Calculations on the Mg-Nb-Ir-Cu compound MgNbIrCu [#216] with DFT-r2SCAN yield a N_4d(EF) of Nb in states/(eV·Nb atom) of 2.62, a N_5d(EF) of Ir in states/(eV·Ir atom) of 0.93 and a N_3d(EF) of Cu in states/(eV·Cu atom) of 0.52.
Calculations on Zn7Ga [I4/mmm] with DFT-r2SCAN yield a N_3d(EF) of Zn in states/(eV·Zn atom) of 0.009, a N_4s(EF) of Ga in states/(eV·Ga atom) of 0.068 and a N_4p(EF) of Ga in states/(eV·Ga atom) of 0.36.
Calculations on HfNTe [#59] with r²SCAN+rVV10 yield a N_5d(EF) of Hf in states/(eV·Hf atom) of 0.072, a N_2p(EF) of N in states/(eV·N atom) of 0.042, a N_5s(EF) of Te in states/(eV·Te atom) of 0.010 and a N_5p(EF) of Te in states/(eV·Te atom) of 0.68.
Calculations on Pd2Ni2Zr2HfP4 [#6] with DFT-r2SCAN yield a N_5d(EF) of Hf in states/(eV·Hf atom) of 0.23, a N_4d(EF) of Zr in states/(eV·Zr atom) of 0.32, a N_3d(EF) of Ni in states/(eV·Ni atom) of 0.22, a N_4d(EF) of Pd in states/(eV·Pd atom) of 0.094 and a N_3p(EF) of P in states/(eV·P atom) of 0.081.
Calculations on the Y-Sc-Ni compound Y3Sc7Ni4 [#12] with DFT-r2SCAN yield a N_4d(EF) of Y in states/(eV·Y atom) of 0.77, a N_3d(EF) of Sc in states/(eV·Sc atom) of 0.77 and a N_3d(EF) of Ni in states/(eV·Ni atom) of 0.20.
Calculations on YRu2Al2B (yttrium ruthenium aluminum boride) [#123] with DFT-r2SCAN yield a N_4d(EF) of Y in states/(eV·Y atom) of 0.64, a N_4d(EF) of Ru in states/(eV·Ru atom) of 0.45, a N_3p(EF) of Al in states/(eV·Al atom) of 0.25 and a N_2p(EF) of B in states/(eV·B atom) of 0.12.
Calculations on BaAsN [C2/m] with r²SCAN+rVV10 yield a N_5d(EF) of Ba in states/(eV·Ba atom) of 0.34, a N_4s(EF) of As in states/(eV·As atom) of 0.048, a N_4p(EF) of As in states/(eV·As atom) of 0.33 and a N_2p(EF) of N in states/(eV·N atom) of 0.66.
With DFT-r2SCAN, we obtain for YSc2P3 (yttrium scandium phosphide) [#71] a N_4d(EF) of Y in states/(eV·Y atom) of 0.10, a N_3d(EF) of Sc in states/(eV·Sc atom) of 0.10 and a N_3p(EF) of P in states/(eV·P atom) of 0.080.
Calculations on Ba8Au3N (barium gold nitride) [#21] with DFT-r2SCAN yield a N_5d(EF) of Ba in states/(eV·Ba atom) of 0.65, a N_5d(EF) of Au in states/(eV·Au atom) of 0.021 and a N_2p(EF) of N in states/(eV·N atom) of 0.17.
Calculations on MgNiP [P-62m] with DFT-r2SCAN yield a N_3d(EF) of Ni in states/(eV·Ni atom) of 0.83 and a N_3p(EF) of P in states/(eV·P atom) of 0.42.
Calculations on the V-W-Ir compound VWIr3 [#2] with DFT-r2SCAN yield a N_3d(EF) of V in states/(eV·V atom) of 1.21, a N_5d(EF) of W in states/(eV·W atom) of 0.68 and a N_5d(EF) of Ir in states/(eV·Ir atom) of 0.50.
With r²SCAN+rVV10, we obtain for La3Y2ScTe6 (lanthanum yttrium scandium telluride) [#12] a N_5d(EF) of La in states/(eV·La atom) of 0.98, a N_4f(EF) of La in states/(eV·La atom) of 0.24, a N_4d(EF) of Y in states/(eV·Y atom) of 0.85, a N_3d(EF) of Sc in states/(eV·Sc atom) of 1.46, a N_5s(EF) of Te in states/(eV·Te atom) of 0.007 and a N_5p(EF) of Te in states/(eV·Te atom) of 0.077.
Calculations on Mg2Rh3Sb2 (magnesium rhodium antimonide) [#160] with DFT-r2SCAN yield a N_4d(EF) of Rh in states/(eV·Rh atom) of 0.21, a N_5s(EF) of Sb in states/(eV·Sb atom) of 0.029 and a N_5p(EF) of Sb in states/(eV·Sb atom) of 0.20.
With DFT-r2SCAN, we obtain for the Hf-Nb-Zn compound Hf2NbZn3 [#123] a N_5d(EF) of Hf in states/(eV·Hf atom) of 0.49, a N_4d(EF) of Nb in states/(eV·Nb atom) of 0.55 and a N_3d(EF) of Zn in states/(eV·Zn atom) of 0.007.
With DFT-r2SCAN, we obtain for Ca3TiTa3N8 (calcium titanium tantalum nitride) [#166] a N_3d(EF) of Ca in states/(eV·Ca atom) of 0.15, a N_3d(EF) of Ti in states/(eV·Ti atom) of 0.19, a N_5d(EF) of Ta in states/(eV·Ta atom) of 0.35 and a N_2p(EF) of N in states/(eV·N atom) of 0.058.
Calculations on Ta2S3 (tantalum sulfide) [#11] with DFT-r2SCAN yield a N_5d(EF) of Ta in states/(eV·Ta atom) of 0.87 and a N_3p(EF) of S in states/(eV·S atom) of 0.14.
Calculations on SrIn2Ge (strontium indium germanide) [#11] with DFT-r2SCAN yield a N_4d(EF) of Sr in states/(eV·Sr atom) of 0.28, a N_5s(EF) of In in states/(eV·In atom) of 0.057, a N_5p(EF) of In in states/(eV·In atom) of 0.23, a N_4s(EF) of Ge in states/(eV·Ge atom) of 0.056 and a N_4p(EF) of Ge in states/(eV·Ge atom) of 0.12.
With DFT-r2SCAN, we obtain for the W-Mo-Ni compound WMoNi14 [#123] a N_5d(EF) of W in states/(eV·W atom) of 0.43, a N_4d(EF) of Mo in states/(eV·Mo atom) of 0.79 and a N_3d(EF) of Ni in states/(eV·Ni atom) of 0.83.
With DFT-r2SCAN, we obtain for the Y-Rh-In compound Y2Rh3In [#164] a N_4d(EF) of Y in states/(eV·Y atom) of 0.29, a N_4d(EF) of Rh in states/(eV·Rh atom) of 0.27, a N_5s(EF) of In in states/(eV·In atom) of 0.017 and a N_5p(EF) of In in states/(eV·In atom) of 0.30.
Calculations on Y3NbCo8 [R3m] with DFT-r2SCAN yield a N_4d(EF) of Y in states/(eV·Y atom) of 0.33, a N_4d(EF) of Nb in states/(eV·Nb atom) of 1.01 and a N_3d(EF) of Co in states/(eV·Co atom) of 0.85.
Calculations on Hf3Ni4P4 (hafnium nickel phosphide) [#71] with DFT-r2SCAN yield a N_5d(EF) of Hf in states/(eV·Hf atom) of 0.55, a N_3d(EF) of Ni in states/(eV·Ni atom) of 0.29 and a N_3p(EF) of P in states/(eV·P atom) of 0.096.
With DFT-r2SCAN, we obtain for the Zr-Pd-Pt compound Zr2PdPt [#31] a N_4d(EF) of Zr in states/(eV·Zr atom) of 0.91, a N_4d(EF) of Pd in states/(eV·Pd atom) of 0.13 and a N_5d(EF) of Pt in states/(eV·Pt atom) of 0.12.
Calculations on the V-Cr-Rh compound V4Cr3Rh [#123] with DFT-r2SCAN yield a N_3d(EF) of V in states/(eV·V atom) of 0.49, a N_3d(EF) of Cr in states/(eV·Cr atom) of 0.20 and a N_4d(EF) of Rh in states/(eV·Rh atom) of 0.27.
With DFT-r2SCAN, we obtain for Sc3Rh2Si4 [Pnma] a N_3d(EF) of Sc in states/(eV·Sc atom) of 0.55, a N_4d(EF) of Rh in states/(eV·Rh atom) of 0.39 and a N_3p(EF) of Si in states/(eV·Si atom) of 0.21.
With DFT-r2SCAN, we obtain for Ni9GaB8 (nickel gallium boride) [#63] a N_3d(EF) of Ni in states/(eV·Ni atom) of 0.63, a N_4s(EF) of Ga in states/(eV·Ga atom) of 0.096, a N_4p(EF) of Ga in states/(eV·Ga atom) of 0.14 and a N_2p(EF) of B in states/(eV·B atom) of 0.22.
Calculations on the Ag-In compound Ag4In [#87] with DFT-r2SCAN yield a N_4d(EF) of Ag in states/(eV·Ag atom) of 0.044, a N_5s(EF) of In in states/(eV·In atom) of 0.11 and a N_5p(EF) of In in states/(eV·In atom) of 0.52.
With DFT-r2SCAN, we obtain for PdCu6 [R-3m] a N_4d(EF) of Pd in states/(eV·Pd atom) of 0.23 and a N_3d(EF) of Cu in states/(eV·Cu atom) of 0.099.
With DFT-r2SCAN, we obtain for the La-Zn-Sn compound La3Zn4Sn4 [#71] a N_5d(EF) of La in states/(eV·La atom) of 0.78, a N_4f(EF) of La in states/(eV·La atom) of 0.074, a N_3d(EF) of Zn in states/(eV·Zn atom) of 0.008, a N_5s(EF) of Sn in states/(eV·Sn atom) of 0.011 and a N_5p(EF) of Sn in states/(eV·Sn atom) of 0.15.
Calculations on CaGa2Bi2 [R-3m] with r²SCAN+rVV10 yield a N_3d(EF) of Ca in states/(eV·Ca atom) of 0.026, a N_4s(EF) of Ga in states/(eV·Ga atom) of 0.031, a N_4p(EF) of Ga in states/(eV·Ga atom) of 0.011, a N_6s(EF) of Bi in states/(eV·Bi atom) of 0.006 and a N_6p(EF) of Bi in states/(eV·Bi atom) of 0.052.
Calculations on BaRhIn5 [P4/mmm] with DFT-r2SCAN yield a N_5d(EF) of Ba in states/(eV·Ba atom) of 0.39, a N_4d(EF) of Rh in states/(eV·Rh atom) of 0.32, a N_5s(EF) of In in states/(eV·In atom) of 0.039 and a N_5p(EF) of In in states/(eV·In atom) of 0.25.
Calculations on Sc8GeAs5 [I-4] with DFT-r2SCAN yield a N_3d(EF) of Sc in states/(eV·Sc atom) of 0.93, a N_4s(EF) of Ge in states/(eV·Ge atom) of 0.006, a N_4p(EF) of Ge in states/(eV·Ge atom) of 0.15, a N_4s(EF) of As in states/(eV·As atom) of 0.005 and a N_4p(EF) of As in states/(eV·As atom) of 0.096.
With DFT-r2SCAN, we obtain for the Ca-Ni-Au-Ga compound Ca2NiAu3Ga4 [#115] a N_3d(EF) of Ca in states/(eV·Ca atom) of 0.36, a N_3d(EF) of Ni in states/(eV·Ni atom) of 0.68, a N_5d(EF) of Au in states/(eV·Au atom) of 0.10, a N_4s(EF) of Ga in states/(eV·Ga atom) of 0.046 and a N_4p(EF) of Ga in states/(eV·Ga atom) of 0.48.